Formula, Symmetry, Functional, Magnetic moment per formula unit [μB]
FePt2Ni, P4/mmm, PW91, 4.86